LiOH (P4/nmm)
functional: r2SCAN+rVV10
highest phonon frequency: 3840 cm-1
highest longitudinal phonon frequency at gamma: 3840 cm-1
mean phonon frequency: 792 cm-1
Debye temperature of the mean phonon frequency: 1519 K
widest phonon gap: 3028 cm-1
zero point energy: 147.2 meV/atom

monoclinic strontium manganese fluoride (SrMnF5) (No. 15)
functional: r2SCAN+U
highest phonon frequency: 705 cm-1
highest longitudinal phonon frequency at gamma: 705 cm-1
mean phonon frequency: 256 cm-1
Debye temperature of the mean phonon frequency: 492 K
widest phonon gap: 30 cm-1
zero point energy: 47.7 meV/atom

trigonal Ca3STe2 (No. 164)
functional: r2SCAN+rVV10
highest phonon frequency: 287 cm-1
highest longitudinal phonon frequency at gamma: 287 cm-1
mean phonon frequency: 148 cm-1
Debye temperature of the mean phonon frequency: 285 K
widest phonon gap: 0 cm-1
zero point energy: 27.6 meV/atom

monoclinic MnS2Se2V2 (No. 12)
functional: DFT (r2SCAN)
remark: may be too low, without LO-TO splitting
highest phonon frequency: 330 cm-1

monoclinic Dy4S4Te3 (No. 12)
functional: r2SCAN+rVV10
highest phonon frequency: 333 cm-1

Fe10O11 (P-1)
functional: r2SCAN+U
highest phonon frequency: 574 cm-1
highest longitudinal phonon frequency at gamma: 572 cm-1
mean phonon frequency: 300 cm-1
Debye temperature of the mean phonon frequency: 576 K
widest phonon gap: 0 cm-1
zero point energy: 55.8 meV/atom

rhombohedral N6Na3O12Rh (No. 166)
functional: DFT (r2SCAN)
highest phonon frequency: 1539 cm-1
highest longitudinal phonon frequency at gamma: 1539 cm-1
mean phonon frequency: 511 cm-1
Debye temperature of the mean phonon frequency: 981 K
widest phonon gap: 470 cm-1
zero point energy: 95.1 meV/atom

Mo2O3 (R-3c)
functional: r2SCAN+U
highest phonon frequency: 663 cm-1
highest longitudinal phonon frequency at gamma: 663 cm-1
mean phonon frequency: 360 cm-1
Debye temperature of the mean phonon frequency: 691 K
widest phonon gap: 64 cm-1
zero point energy: 67.0 meV/atom

monoclinic sodium titanium chloride (Na3TiCl6) (No. 14)
functional: r2SCAN+U
highest phonon frequency: 347 cm-1
highest longitudinal phonon frequency at gamma: 347 cm-1
mean phonon frequency: 155 cm-1
Debye temperature of the mean phonon frequency: 297 K
widest phonon gap: 36 cm-1
zero point energy: 28.8 meV/atom

Ba9Sn3N2 (P-3m1)
functional: DFT (r2SCAN)
remark: has imaginary modes; may be too low, without LO-TO splitting
highest phonon frequency: 347 cm-1

beta-AlCl4Cu
functional: r2SCAN+rVV10
highest phonon frequency: 522 cm-1
mean phonon frequency: 199 cm-1
Debye temperature of the mean phonon frequency: 381 K
widest phonon gap: 122 cm-1
zero point energy: 37.0 meV/atom
isochoric specific heat at 298 K: 0.579 J/(g K)

monoclinic SSiTe (No. 14)
functional: r2SCAN+rVV10
highest phonon frequency: 573 cm-1
highest longitudinal phonon frequency at gamma: 573 cm-1
mean phonon frequency: 235 cm-1
Debye temperature of the mean phonon frequency: 450 K
widest phonon gap: 93 cm-1
zero point energy: 43.6 meV/atom

Cu2SiS3 (Cmc21)
functional: DFT (r2SCAN)
highest phonon frequency: 587 cm-1
highest longitudinal phonon frequency at gamma: 583 cm-1
mean phonon frequency: 243 cm-1
Debye temperature of the mean phonon frequency: 466 K
widest phonon gap: 45 cm-1
zero point energy: 45.2 meV/atom

SrCaSeS (R3m)
functional: r2SCAN+rVV10
highest phonon frequency: 300 cm-1
highest longitudinal phonon frequency at gamma: 300 cm-1
mean phonon frequency: 159 cm-1
Debye temperature of the mean phonon frequency: 305 K
widest phonon gap: 0 cm-1
zero point energy: 29.6 meV/atom

cubic Nb-Ni-In compound NbNiIn (No. 216)
functional: DFT (r2SCAN)
remark: may be too low, without LO-TO splitting
highest phonon frequency: 272 cm-1

Mn2Co21B6 (Fm-3m)
functional: DFT (r2SCAN)
highest phonon frequency: 571 cm-1
mean phonon frequency: 267 cm-1
Debye temperature of the mean phonon frequency: 512 K
widest phonon gap: 115 cm-1
zero point energy: 49.6 meV/atom
isochoric specific heat at 298 K: 0.438 J/(g K)

Li2MnSiO4 (Pc)
functional: r2SCAN+U
highest phonon frequency: 1001 cm-1
highest longitudinal phonon frequency at gamma: 998 cm-1
mean phonon frequency: 442 cm-1
Debye temperature of the mean phonon frequency: 847 K
widest phonon gap: 212 cm-1
zero point energy: 82.1 meV/atom

hexagonal cesium cadmium bromide (CsCdBr3) (No. 194)
functional: r2SCAN+rVV10
highest phonon frequency: 187 cm-1
mean phonon frequency: 84 cm-1
Debye temperature of the mean phonon frequency: 161 K
widest phonon gap: 0 cm-1
zero point energy: 15.6 meV/atom
isochoric specific heat at 298 K: 0.253 J/(g K)

CaMnO3 (Pnma)
functional: r2SCAN+U
highest phonon frequency: 771 cm-1
mean phonon frequency: 368 cm-1
Debye temperature of the mean phonon frequency: 705 K
widest phonon gap: 85 cm-1
zero point energy: 68.4 meV/atom
isochoric specific heat at 298 K: 0.664 J/(g K)
expt.: Debye temperature = 490 K (orthorhombic distorted perovskite, ceramic, calorimetric, from T^3 term, 3-10 K, thermal-relaxation calorimetry)

cubic silver niobium selenide (Ag3NbSe4) (No. 215)
functional: r2SCAN+rVV10
highest phonon frequency: 289 cm-1
highest longitudinal phonon frequency at gamma: 286 cm-1
mean phonon frequency: 139 cm-1
Debye temperature of the mean phonon frequency: 267 K
widest phonon gap: 52 cm-1
zero point energy: 25.9 meV/atom

Ag3AsO4 (R3c)
functional: DFT (r2SCAN)
highest phonon frequency: 813 cm-1
highest longitudinal phonon frequency at gamma: 813 cm-1
mean phonon frequency: 277 cm-1
Debye temperature of the mean phonon frequency: 531 K
widest phonon gap: 275 cm-1
zero point energy: 51.5 meV/atom

monoclinic gallium aluminum phosphide (GaAl2P3) (No. 9)
functional: DFT (r2SCAN)
highest phonon frequency: 484 cm-1
highest longitudinal phonon frequency at gamma: 484 cm-1
mean phonon frequency: 289 cm-1
Debye temperature of the mean phonon frequency: 555 K
widest phonon gap: 27 cm-1
zero point energy: 53.8 meV/atom

CuNb2O6 (Pbcn)
functional: DFT (r2SCAN)
highest phonon frequency: 908 cm-1
highest longitudinal phonon frequency at gamma: 908 cm-1
mean phonon frequency: 373 cm-1
Debye temperature of the mean phonon frequency: 715 K
widest phonon gap: 0 cm-1
zero point energy: 69.4 meV/atom

CaIr2O6 (P-31m)
functional: DFT (r2SCAN)
highest phonon frequency: 683 cm-1
mean phonon frequency: 371 cm-1
Debye temperature of the mean phonon frequency: 711 K
widest phonon gap: 70 cm-1
zero point energy: 68.9 meV/atom
isochoric specific heat at 298 K: 0.323 J/(g K)